ordered Mg0.2Zn0.8O (C2/m, monoclinic), uniaxial [001] strain of +2.25% by r²SCAN → conduction-band effective mass 0.24 m_e
lithium scandate (I41/amd, tetragonal) by PBEsol → conduction-band effective mass 0.68 m_e
Cl2Ga2O4Sn (C2/m, monoclinic) by r²SCAN+rVV10 → conduction-band effective mass 0.41 m_e
LiCrTiS4 (P2/m) by r²SCAN+rVV10 → conduction-band effective mass 0.57 m_e
ORbScSe (Pmm2, orthorhombic) by r²SCAN → conduction-band effective mass 0.48 m_e
HfNi3Sn3Zr2 (Imm2, orthorhombic) by PBEsol (remark: doubtful) → conduction-band effective mass 0.55 m_e
gold(I) chloride (P42/ncm, tetragonal) by r²SCAN → conduction-band effective mass 1.18 m_e
sodium bismuth titanate (P4/mmm, tetragonal) by r²SCAN+rVV10 → conduction-band effective mass 0.73 m_e
AlC3NSi3 (C2221, orthorhombic) by r²SCAN+D4 → conduction-band effective mass 0.32 m_e
CaN3W (C2/m, monoclinic) by r²SCAN → conduction-band effective mass 1.18 m_e
hafnium germanate (P-421m, tetragonal) by r²SCAN → conduction-band effective mass 0.49 m_e
alpha-aluminum hydride, at 10 GPa by revPBE+D3(BJ) → conduction-band effective mass 0.35 m_e